First-principles data

According to PET-OMAD-S (machine-learned potential), BLuS3 (space group #167) has a volume of the conventional unit cell (hexagonal axes, Z = 6) of 617.1 Å³.